Calculated properties

Calculations on NbInSn (space group Fddd) with r2SCAN meta-GGA yield a volume of the conventional unit cell of 1125 Å³ and a number of atoms in the cell of 48.

With r2SCAN meta-GGA, we obtain for RuCoNiAl3 (space group P4mm) a unit cell volume of 72.97 Å³, a number of formula units Z of 1 and a volume per atom of 12.16 Å³.

With r2SCAN+rVV10, we obtain for Ba₂P (space group P6₃/mmc) a unit cell volume (Z = 2) of 290.5 Å³.

With r2SCAN+D3(BJ), we obtain for AsI₃ (space group P6₃) a unit cell volume (8 atoms) of 328.6 Å³.

Calculations on Ba₂CuO₃ (space group Immm) with DFT (PBE) yield a conventional cell volume (Z = 2) of 211.6 Å³ and a volume per atom of 17.63 Å³.

With r2SCAN meta-GGA, we obtain for PtBiSb (space group P2₁3) a conventional cell volume of 292.6 Å³ and a number of formula units Z of 4.

With HSE06 hybrid DFT, we obtain for NaAlSe₂ (space group C2/c) a cell volume V of 409.8 Å³ and a number of formula units Z of 4.

With r2SCAN meta-GGA, we obtain for La₆InSn₂ (space group P-62m) a unit cell volume of 314.2 Å³, a number of formula units Z of 1 and a volume per atom of 34.91 Å³.

Calculations on V₂CoNi₃Sn₂ (space group Pn-3m) with DFT (PBE) yield a unit cell volume (Z = 2) of 220.2 Å³ and a volume per atom of 13.76 Å³.

Calculations on Rh₆CuNiAl₄ (space group I4/mmm) with r2SCAN meta-GGA yield a cell volume (Z = 2) of 311.9 Å³.

Calculations on SiGe (space group R3m) with GFN1-xTB (tight binding) yield a unit-cell volume (hexagonal axes) of 554.5 Å³ and a number of formula units Z of 12.

Calculations on K₃CuS₂ (space group I4₁32) with r2SCAN meta-GGA yield a unit cell volume (48 atoms) of 1470 Å³.

Calculations on GeSi₇ (space group I-42m) with GFN1-xTB (tight binding) yield a conventional cell volume of 356.6 Å³, a number of formula units Z of 2 and a volume per atom of 22.29 Å³.

Calculations on Nd₂NiRuO₆ (space group P2₁/c) with r2SCAN meta-GGA yield a unit cell volume (Z = 2) of 239.8 Å³ and a volume per atom of 11.99 Å³.

Calculations on Al₁₂P₉SbAs₂ (space group Cm) with r2SCAN meta-GGA yield a unit cell volume of 1033 Å³ and a number of formula units Z of 2.

Calculations on CoGa₃ (space group P4₂/mnm) with PET-OMat-S (machine-learned potential) yield a unit cell volume (Z = 4) of 255.5 Å³.